MnRh<sub>2</sub>Ga (Fm-3m)
functional: AM05
remark: other calculations of this phase find no net moment
total magnetic moment: 4.11 μB/formula unit

Be4OF6 (R3)
functional: GGA-PBE
total magnetic moment: 0.00 μB/formula unit

Mn<sub>3</sub>GeC (Pm-3m)
functional: r²SCAN
total magnetic moment: 0.00 μB/formula unit

monoclinic Y2O3 (C2/m)
functional: r²SCAN
total magnetic moment: 0.00 μB/formula unit